Task: estimate the r2SCAN result for Au2CuIn2 in P-3m1.
Answer: volume of the conventional unit cell 98.75 Å³, number of atoms in the cell 5 and volume per atom 19.75 Å³

Q: What does r2SCAN give for BN4NiTi4 in P4/nmm?
A: The volume of the conventional unit cell (20 atoms) is 187.8 Å³.

Task: estimate the r2SCAN result for As3Gd4O16Si in P-4m2.
Answer: volume of the conventional unit cell (24 atoms) 322.6 Å³ and volume per atom 13.44 Å³

Task: estimate the MACE-MPA-0 (machine-learned potential) result for AsMnSbTi in P3m1.
Answer: volume of the conventional unit cell (Z = 1) 75.60 Å³

Task: estimate the r2SCAN result for FeLiO6Pr2 in P21/c.
Answer: volume of the conventional unit cell (Z = 2) 222.0 Å³

Task: estimate the MACE-MPA-0 (machine-learned potential) result for C4NbSi3 in P3m1.
Answer: volume of the conventional unit cell 182.8 Å³, number of atoms in the cell 16 and volume per atom 11.42 Å³

Task: estimate the LDA result for ordered Cs1.5Rb0.5Se in P-4m2.
Answer: volume of the conventional unit cell 264.3 Å³ and number of atoms in the cell 6

Q: What does r²SCAN+rVV10 give for NbF4 (niobium tetrafluoride) in I4/mmm?
A: The volume of the conventional unit cell is 130.9 Å³, the number of formula units Z is 2 and the volume per atom is 13.09 Å³.

Task: estimate the r²SCAN+U result for NaPb2MoF8 in P2/m.
Answer: volume of the conventional unit cell 188.6 Å³ and number of formula units Z 1

Task: estimate the MACE-MPA-0 (machine-learned potential) result for Ca4ScSe6Y in C2/m.
Answer: volume of the conventional unit cell 595.1 Å³ and number of atoms in the cell 24

Task: estimate the LDA result for Mg2Sc2Zr6C3N7 in Cmmm.
Answer: volume of the conventional unit cell 460.0 Å³ and number of atoms in the cell 40

Q: What does SevenNet-l3i5 (machine-learned potential) give for GeO2 (germania) in I41/amd?
A: The volume of the conventional unit cell is 130.4 Å³, the number of atoms in the cell is 12 and the volume per atom is 10.86 Å³.